{"formula": "YHfZr2", "sg": "Cmmm, No. 65", "xc": "DFT-r2SCAN", "density of states within about 0.2 eV of the Fermi level [states/eV per atom]": 1.476, "mean Fermi velocity [10⁵ m/s]": 3.623, "Drude plasma energy (mean over directions) [eV]": 5.013, "resistivity times mean free path, ρλ (mean over directions) [10⁻¹⁶ Ω m²]": 8.133}
{"formula": "Co4Ti3Ni", "sg": "Im-3m, No. 229", "xc": "vdW-DF-cx", "density of states within about 0.2 eV of the Fermi level [states/eV per atom]": 1.002, "spin polarisation near the Fermi level [%]": -18.51, "largest spin moment on one atom [μB]": 0.225}